formula, symmetry, functional, result
Fe-Co-Ni compound FeCo3Ni4, "Immm, no. 71", PBEsol, unit cell volume (Z = 2) 167.4 Å³
zinc silicon nitride, "P-6m2, no. 187", r²SCAN+D3(BJ), unit-cell volume (4 atoms) 45.62 Å³
molybdenum(III) oxide, "Immm, no. 71", r²SCAN+U, volume of the unit cell 125.1 Å³; number of atoms in the cell 10; volume per atom 12.51 Å³
PbGe12Si3, "P3m1, no. 156", HISS, volume of the unit cell 364.8 Å³; number of atoms in the cell 16; volume per atom 22.80 Å³